| Formula | Functional | Remark | Mass density of the insulator [g/cc] | High-frequency dielectric constant of the insulator |
|---|---|---|---|---|
| a-Zn₀.₉Mg₀.₁O/gallium nitride gate stack | r2SCAN meta-GGA | a learned potential made the glass | 5.035 | 4.073 |
| a-Zr₀.₆Ge₀.₄O₂/silicon gate stack | r2SCAN meta-GGA | a learned potential made the glass; this method failed its lab check | 4.411 | 3.537 |
| a-Ta₀.₉Zr₀.₁O₂.₄₅/gallium nitride gate stack | r2SCAN meta-GGA | a learned potential made the glass | 6.536 | 3.876 |
| amorphous Tm0.8Ta0.2O1.7 on monolayer MoS2 | r2SCAN meta-GGA | a learned potential made the glass; this method failed its lab check | 9.085 | 3.958 |
| a-SiTiO₄/4H-SiC gate stack | r2SCAN meta-GGA | a learned potential made the glass | 2.43 | 2.85 |